First-principles data

monoclinic Sr₂YbNbO₆ (P2₁/c, No. 14) by r2SCAN+rVV10 → conventional cell volume (Z = 2) 274.0 Å³
monoclinic Ge₂SiO₆ (Cm, No. 8) by r2SCAN+rVV10 → unit cell volume (Z = 4) 389.5 Å³, volume per atom 10.82 Å³
MgFeF6 (P21/c) by r2SCAN+U → unit cell volume (Z = 2) 197.4 Å³
tetragonal W₇Mo (P4̄m2, No. 115) by PBE → volume of the conventional unit cell 130.5 Å³, number of formula units Z 1
orthorhombic Co₂ZrSi₂ (Fmmm, No. 69) by PBEsol → unit-cell volume (20 atoms) 262.9 Å³
triclinic ScInGeSiO₇ (P1, No. 1) by PBEsol → unit cell volume (11 atoms) 134.6 Å³
rhombohedral Ti₃O (R3̄c, No. 167) by SevenNet-l3i5 (machine-learned potential) → cell volume (hexagonal axes, 24 atoms) 334.4 Å³
orthorhombic GeOsS (P2₁2₁2₁, No. 19) by r2SCAN+rVV10 → unit cell volume 191.5 Å³, number of atoms in the cell 12, volume per atom 15.96 Å³
InTaF6 (P2/c) by r2SCAN → volume of the unit cell 271.8 Å³, number of atoms in the cell 16
tetragonal Na₄W₁₁Si₁₈ (P4/nmm, No. 129) by r2SCAN+rVV10 → cell volume (Z = 2) 1034 Å³
rhombohedral Li₂TeI₆ (R3̄, No. 148) by LDA → volume of the conventional unit cell (hexagonal axes, Z = 3) 861.4 Å³
trigonal AlSbSiS (P3m1, No. 156) by rev-vdW-DF2 → volume of the conventional unit cell 102.3 Å³, number of atoms in the cell 4, volume per atom 25.57 Å³
tetragonal BaO₂ (I4/mmm, No. 139) by PBEsol → volume of the conventional unit cell (6 atoms) 96.14 Å³, volume per atom 16.02 Å³
orthorhombic BaAg₃Zn₂ (Cmcm, No. 63) by r2SCAN → cell volume 525.6 Å³, number of formula units Z 4
tetragonal LiBiHf₂O₆ (P4/mmm, No. 123) by PBE → volume of the unit cell 138.6 Å³, number of atoms in the cell 10, volume per atom 13.86 Å³
trigonal Pb₅CdSe₃Te₃ (P3m1, No. 156) by HSE06 → unit cell volume 368.5 Å³, number of atoms in the cell 12
cubic Mn₂Cl₃ (F4̄3m, No. 216) by r2SCAN → conventional cell volume 1065 Å³, number of atoms in the cell 40
Ag4Al3GaTe8 (Cm) by r2SCAN → cell volume V 992.4 Å³, number of formula units Z 2, volume per atom 31.01 Å³
tetragonal In₃GaSe₄ (I4̄2m, No. 121) by PET-MAD-S 1.6 (machine-learned potential) → conventional cell volume (16 atoms) 436.7 Å³
CdVO3 (Cmmm) by LDA+U → unit cell volume 310.7 Å³, number of atoms in the cell 20
hexagonal Mg₂BeBN₃ (P6₃/mmc, No. 194) by rSCAN → volume of the conventional unit cell (Z = 2) 149.5 Å³
orthorhombic Sn₅Pb₃Si₂ (Imm2, No. 44) by PBEsol → unit cell volume 666.2 Å³, number of formula units Z 2, volume per atom 33.31 Å³
CrB-type SrSi (Cmcm, No. 63) by PBE → unit-cell volume 221.8 Å³, number of formula units Z 4
cubic Nb₃Rh (Fm3̄m, No. 225) by BEEF-vdW → volume of the unit cell (16 atoms) 272.0 Å³